Simulation summary

| Compound | Symmetry | Method | Result |
|---|---|---|---|
| LaPtI | P4/nmm | DFT-PBE | volume of the unit cell (Z = 2) 198.4 Å³; volume per atom 33.06 Å³ |
| Ta3MoNi8Ga4 | Pm-3m | DFT (r2SCAN) | volume of the unit cell 206.1 Å³; number of atoms in the cell 16 |
| ZrCoSi2 | R-3m | DFT (r2SCAN) | volume of the unit cell (hexagonal axes, 12 atoms) 172.9 Å³ |
| PbCdSe2 | R3m | DFT (r2SCAN) | volume of the unit cell (hexagonal axes, 24 atoms) 804.9 Å³ |
| Cd4Hg3S6Se | R3m | PET-MAD-S 1.6 (machine-learned potential) | volume of the unit cell (hexagonal axes, Z = 3) 1100 Å³ |
| Ba2RuTaO6 | P4/mmm | DFT (LDA) | volume of the unit cell (Z = 1) 127.6 Å³; volume per atom 12.76 Å³ |
| Cd2Hg4Se5S | Cm | AM05 | volume of the unit cell 671.5 Å³; number of atoms in the cell 24 |
| Co2FeNi | Pmm2 | SevenNet-l3i5 (machine-learned potential) | volume of the unit cell (Z = 1) 44.19 Å³ |
| SrLaPd2Sb2 | P-3m1 | DFT (r2SCAN) | volume of the unit cell 159.1 Å³; number of formula units Z 1; volume per atom 26.51 Å³ |
| PtPd3SiGe3 | Pm | DFT-PBEsol | volume of the unit cell (Z = 1) 125.0 Å³ |
| MgGa2SnN4 | Pm | DFT-PBEsol | volume of the unit cell 101.0 Å³; number of atoms in the cell 8 |
| CuGa2Te4 | P-42m | DFT (LDA) | volume of the unit cell 191.4 Å³; number of formula units Z 1 |
| Mg4Te3Se | P-4m2 | HSE06+D3 | volume of the unit cell 241.2 Å³; number of formula units Z 1 |
| PbCaZnS3 | Cmcm | DFT (r2SCAN) | volume of the unit cell 562.8 Å³; number of atoms in the cell 24 |
| Sc2Ni2Ge | Immm | PET-OMAD-S (machine-learned potential) | volume of the unit cell (Z = 2) 153.6 Å³ |
| TaMo6 | R-3m | EAM (force field) | volume of the unit cell (hexagonal axes, 21 atoms) 333.7 Å³ |
| La6InGa2 | P-62m | r2SCAN+SOC | volume of the unit cell 283.7 Å³; number of atoms in the cell 9 |
| GdBiFe2O6 | Pmc2_1 | PBE+U | volume of the unit cell 242.0 Å³; number of atoms in the cell 20; volume per atom 12.10 Å³ |
| AlIn3As4 | P-43m | DFT (r2SCAN) | volume of the unit cell 215.5 Å³; number of formula units Z 1 |
| InGa2AlO6 | P1 | r2SCAN+D3(BJ) | volume of the unit cell (20 atoms) 205.6 Å³; volume per atom 10.28 Å³ |
| HfSSe | P3m1 | DFT (LDA) | volume of the unit cell (Z = 1) 66.11 Å³ |
| orthorhombic lanthanum manganite | - | r2SCAN+U | volume of the unit cell (20 atoms) 243.0 Å³ |
| WMoFeB2 | Imm2 | DFT (r2SCAN) | volume of the unit cell (Z = 2) 103.5 Å³ |
| CsUOBr4 | C2/m | r2SCAN+rVV10 | volume of the unit cell (Z = 2) 445.9 Å³ |
| Sr2AgPdAu8 | P-6m2 | DFT (r2SCAN) | volume of the unit cell 252.0 Å³; number of formula units Z 1 |
| Rh3Ni2CuAl6 | C2/m | r2SCAN+rVV10 | volume of the unit cell 304.7 Å³; number of formula units Z 2; volume per atom 12.70 Å³ |
| Zn6SSe2Te3 | Pm | DFT-PBEsol | volume of the unit cell 293.1 Å³; number of formula units Z 1 |
| Mg4Ga15Al | P4/mmm | DFT (r2SCAN) | volume of the unit cell 353.8 Å³; number of formula units Z 1 |
| CaAl2Ge2O8 | P-3 | DFT (r2SCAN) | volume of the unit cell (Z = 1) 177.7 Å³; volume per atom 13.67 Å³ |
| PtZn2Ga | P4/mmm | vdW-DF3-opt1 | volume of the unit cell (Z = 1) 58.90 Å³ |
| RuRh2Al3 | P4/mmm | DFT-PBEsol | volume of the unit cell 79.37 Å³; number of formula units Z 1 |
| monoclinic aluminum niobate | - | DFT (r2SCAN) | volume of the unit cell (Z = 4) 283.4 Å³; volume per atom 11.81 Å³ |